{"compound": "YbHfRh2", "space_group": "P4/mmm", "method": "DFT (r2SCAN)", "electronic density of states at the Fermi level N(E_F) [per eV per atom]": 1.29}